DFT results

formula; space group; case; method; remark; result
CaAs2O6; P-31m; O vacancy; HSE06; -; "ε(2+/0) − Ev 3.09 eV; Ec − ε(2+/0) 2.62 eV; ε(0/−) − Ev 4.61 eV; Ec − ε(0/−) 1.10 eV; ε(−/2−) − Ev 4.95 eV; Ec − ε(−/2−) 0.76 eV"
tetragonal BiClO; P4/nmm, no. 129; Oᵢ; HSE06; -; "ε(+/0) − Ev 0.54 eV; Ec − ε(+/0) 3.04 eV; ε(0/2−) − Ev 2.66 eV; Ec − ε(0/2−) 0.92 eV"
Mg₄N₄Ti; P1̄, no. 2; Vac_N, crystallographic site 2i, (x, y, z) = (0.34, 0.32, 0.53); r2SCAN with HSE06 band edges; -; "ε(3+/2+) − Ev 0.44 eV; Ec − ε(3+/2+) 2.35 eV; ε(2+/+) − Ev 1.32 eV; Ec − ε(2+/+) 1.47 eV; ε(+/0) − Ev 2.59 eV; Ec − ε(+/0) 0.19 eV"
monoclinic HfO₂; -; Hᵢ–Vac_O complex; HSE06; the atom fills the vacancy; "ε(3+/+) − Ev 2.26 eV; Ec − ε(3+/+) 3.43 eV; ε(+/−) − Ev 5.12 eV; Ec − ε(+/−) 0.56 eV"
inverse spinel O₄SnZn₂; Imma, no. 74; Li_Zn, 4c site (0.25, 0.25, 0.25); r2SCAN with HSE06 band edges; further charges may be stable; "ε(0/−) − Ev 0.76 eV; Ec − ε(0/−) 2.06 eV"
Ag₂BaF₂SrTe₂; P4mm, no. 99; Li_Sr; HSE06; -; "ε(0/−) − Ev 0.07 eV; Ec − ε(0/−) 2.22 eV"
β-N₄Si₃; -; Bi_Si; r2SCAN with HSE06 band edges; -; "ε(+/0) − Ev 1.86 eV; Ec − ε(+/0) 3.91 eV; ε(0/−) − Ev 1.91 eV; Ec − ε(0/−) 3.86 eV; ε(−/2−) − Ev 4.84 eV; Ec − ε(−/2−) 0.93 eV"
FHfKS₂; P2₁/m, no. 11; Al_Hf; r2SCAN with HSE06 band edges; further charges may be stable; "ε(0/−) − Ev 0.97 eV; Ec − ε(0/−) 1.78 eV"